First-principles data

Experimentally, CaAl4O7 (C2/c) has a refractive index of 1.64 (single crystal, approximate, 0.4% Nd). Experimentally, CaAl4O7 (monoclinic, C2/c) has a size of the birefringence of 0.035 (single crystal, at 589 nm). r2SCAN gives orthorhombic CaAl<sub>4</sub>O<sub>7</sub> (space group No. 31) an electronic part of the relative permittivity (ε<sub>el</sub>) of 2.62, an ε<sub>ion</sub> of 6.10, an optical refractive index of 1.62, a n<sub>max</sub> − n<sub>min</sub> of 0.020, a R (below E<sub>g</sub>) of 0.056 and an electronic polarizability α<sub>e</sub> of 13.3 Å³ per formula unit.

r2SCAN+rVV10 gives tetragonal Ba<sub>2</sub>Sr<sub>2</sub>As<sub>2</sub>O (space group No. 139) (at 300 K) a κ<sub>L</sub> along a of 2.0 W m⁻¹ K⁻¹, a κ<sub>lat</sub> (b axis) of 2.0 W m⁻¹ K⁻¹ and a κ<sub>lat</sub> (c axis) of 1.4 W m⁻¹ K⁻¹.

r2SCAN+U predicts that Ba2PuTaO6 (space group C2/m) has a principal component of the electric field gradient at the barium site of -4.65 ×10²¹ V/m², an asymmetry parameter η of the Ba EFG tensor of 0.73, an absolute value of the nuclear quadrupole coupling constant of barium of 26.5 MHz, a highest zero-field quadrupole resonance frequency of the Ba nuclei of 14.4 MHz, a principal component of the electric field gradient at the tantalum site of 1.79 ×10²¹ V/m² and an asymmetry parameter η of the Ta EFG tensor of 0.46.

r2SCAN+rVV10 predicts that cubic Cs<sub>4</sub>PtH<sub>6</sub> (space group No. 229) has a N(E<sub>F</sub>) including spin-orbit coupling of 0.39 per eV per atom.